DFT results

Rb2PbSeS [P21/m, no. 11] by r²SCAN+rVV10 -> minimum Pb–S interatomic distance 2.55 Å, minimum Pb–Se interatomic distance 2.91 Å, minimum Rb–S interatomic distance 3.21 Å